compound & space group & case & method & result \\
\hline
tetragonal ZnRh$_4$Ca$_2$Ge$_3$ & P$\bar{4}$m2 & - & r²SCAN & ρλ product along the least favorable axis 25.5 ×10⁻¹⁶ Ω m² \\
monoclinic SnGa$_2$Sr$_8$ & C2/m & - & r²SCAN & density of states at the Fermi energy including spin-orbit interaction 0.39 per eV per atom \\
orthorhombic CuLaSrSi$_3$ & Fmmm & - & r²SCAN & shear elastic modulus 59.2 GPa; E 142 GPa; Poisson ratio 0.20; mass density 4.73 g cm⁻³; bulk modulus 78.1 GPa; universal anisotropic index 0.14 \\
cubic calcium hexafluoroplumbate(IV) (CaPbF$_6$) & Fm$\bar{3}$m & at 6 GPa & GLLB-SC & computed direct gap E$_g$,dir 7.774 eV \\